## Rb2CuAsCl6 [P-3m1, No. 164]
PET-OMat-S (machine-learned potential) results
cell volume V (Z = 1): 278.1 Å³

## MgPd2Al [Fm-3m, No. 225]
r²SCAN+D3(BJ)-ATM results
volume of the conventional unit cell (Z = 4): 234.9 Å³

## Tl4SrTe3 [I4/mcm]
r²SCAN+rVV10 results
unit-cell volume: 1058 Å³
number of atoms in the cell: 32

## Al(SeO4)F [C2/c]
r²SCAN results
unit-cell volume (Z = 4): 336.0 Å³

## TiPt8 [I4/mmm, No. 139]
HSE results
conventional cell volume: 270.0 Å³
number of atoms in the cell: 18
volume per atom: 15.00 Å³

## Tl3AsSe3 [R3m, No. 160]
rev-vdW-DF2 results
unit cell volume (hexagonal axes): 614.7 Å³
number of atoms in the cell: 21

## GdPt [Pnma]
vdW-DF-cx results
unit-cell volume (Z = 4): 176.1 Å³

## PuMnH8 [P-4n2, No. 118]
r²SCAN results
volume of the unit cell: 141.4 Å³
number of formula units Z: 2
volume per atom: 7.070 Å³

## HfV2 [Imma]
GGA-PBE results
conventional cell volume (12 atoms): 196.3 Å³

## hexagonal antiperovskite NaBa3N
PET-OMat-S (machine-learned potential) results
unit cell volume: 436.6 Å³
number of formula units Z: 2
volume per atom: 43.66 Å³

## Si2CGe [P3m1, No. 156]
SevenNet-0 (machine-learned potential) results
remark: doubtful: it relaxed to a cell whose proportions differ from the given one's by over 8%
cell volume V (Z = 1): 59.12 Å³

## Sn7Si [P-4m2, No. 115]
LAK results
unit cell volume: 283.2 Å³
number of formula units Z: 1
volume per atom: 35.40 Å³

## PbMg4Se2Te3 [I-4m2, No. 119]
r²SCAN results
cell volume V: 655.4 Å³
number of atoms in the cell: 20

## Hg3S2Te [Imm2, No. 44]
GGA-PBEsol results
remark: doubtful: it relaxed to a cell whose proportions differ from the given one's by over 8%
unit-cell volume: 339.4 Å³
number of atoms in the cell: 12

## Ag2ZnSiTe4 [I-4, No. 82]
r²SCAN results
conventional cell volume (Z = 2): 478.1 Å³
volume per atom: 29.88 Å³

## ZrTiNi4Si12 [C2/m]
SevenNet-l3i5 (machine-learned potential) results
remark: doubtful: it relaxed to a cell whose proportions differ from the given one's by over 8%
unit cell volume: 522.4 Å³
number of formula units Z: 2
volume per atom: 14.51 Å³